formula & symmetry & system & method & result & expt. \\
\hline
NiCuAu2 & P4/mmm & - & r2SCAN meta-GGA & energy above the convex hull of competing phases 66 meV/atom & - \\
Sc2Co & I4/mcm & on the lattice of Ta2Co & r2SCAN meta-GGA & DOS within ~0.2 eV of EF 1.033 states/eV per atom; direction-averaged ωp 3.510 eV; ħω_p,ab 3.852 eV; Drude plasma energy ħω_p along the c axis 2.698 eV; (ρλ)_avg over directions 12.53 10⁻¹⁶ Ω m²; resistivity–mean free path product in the basal plane 10.68 10⁻¹⁶ Ω m² & - \\
cristobalite-like GeSe2 & I-42d & - & HSE06@PBE & theoretical bandgap energy 2.21 eV & GeSe2 (amorphous): optical gap = 2.2 eV (optical absorption) \\
Dion–Jacobson layered perovskite Nb3Sr2CsO10 & - & - & HSE06 hybrid DFT & theoretical smallest direct band-gap energy Eg,dir 3.35 eV & - \\
Al2PN & No. 115 & - & DFT (PBE) & stiffness matrix element C44 86.92 GPa; Hill-averaged Poisson ratio 0.279; Vickers hardness (empirical model) 9.274 GPa; polycrystalline P-wave velocity 8.571 km s⁻¹; speed of sound (shear waves, polycrystal) 4.744 km s⁻¹; elastic-constant Debye temperature TD 637.3 K & - \\
Sc3CoC4 & Immm & - & r2SCAN meta-GGA & theoretical density 4.55 g/cm³; energy above the convex hull of competing phases -50 meV/atom; cohesive energy Ec 6.44 eV per atom; N(EF) 0.35 per eV per atom & - \\
BAsO3 & P21/c & - & DFT (PBE) & theoretical density 2.62 g/cm³; cohesive energy Ec 5.47 eV per atom & - \\
indium monoselenide & - & two-dimensional crystal, untwisted bilayer, Se facing a hollow of the other layer & PBE+D3(BJ) & interlayer binding energy of the bilayer 0.295 J m⁻² & - \\
NaAsTe2 & No. 166 & - & r2SCAN+rVV10 with independent particles and G0W0's gap, at 1064 nm & birefringence at 1064 nm (if below the direct band gap) 1.261; refractive index at 1064 nm (for photon energies below the direct gap) 4.74 & - \\
AlPt4Si & No. 129 & - & DFT (PBEsol) & E_f -0.78 eV per atom & - \\
Au2MgO4 & No. 88 & - & r2SCAN meta-GGA & net magnetization 0.00 μ_B/atom & - \\
HfFe5 & F-43m & transition: Curie & PBE force theorem, mean field & mean-field TC from force-theorem exchange parameters 1779 K & - \\